First-principles data

O3-NaScO2 | r2SCAN | volume of the conventional unit cell (hexagonal axes, Z = 3) 140.2 Å³ | volume per atom 11.68 Å³
ZnMgPtSb [F-43m] | r2SCAN | volume of the conventional unit cell 289.6 Å³ | number of atoms in the cell 16
HfZr2Se3S3 [P1] | rVV10 | volume of the conventional unit cell 221.3 Å³ | number of formula units Z 1
AgCd2AlTe4 [I-42m] | PET-MAD-S 1.6+D3(BJ) (machine-learned potential) | volume of the conventional unit cell (16 atoms) 516.1 Å³
YMg11Cu [C2/m] | r2SCAN | volume of the conventional unit cell (Z = 2) 575.9 Å³
PdPt3Ga8 [Pm-3m] | PBEsol | volume of the conventional unit cell (12 atoms) 206.9 Å³
Ba3Ca [P4/mmm] | PBEsol | volume of the conventional unit cell 213.8 Å³ | number of formula units Z 1
Ga2Se5 [Pnn2] | r2SCAN+rVV10 | volume of the conventional unit cell (14 atoms) 357.3 Å³ | volume per atom 25.52 Å³